DFT results

Compound; Symmetry; Method; Heat capacity at constant volume (50 K) [J/(mol K)]; Heat capacity at constant volume (100 K) [J/(mol K)]; Heat capacity at constant volume (200 K) [J/(mol K)]; Heat capacity at constant volume (298 K) [J/(mol K)]; Heat capacity at constant volume (600 K) [J/(mol K)]; Heat capacity at constant volume (1000 K) [J/(mol K)]
triclinic Nb2S9; No. 2; r2SCAN+rVV10; 50; 118; 202; 235; 264; 271
TiV2O7; Pa-3; DFT (r2SCAN); 33; 82; 148; 183; 225; 240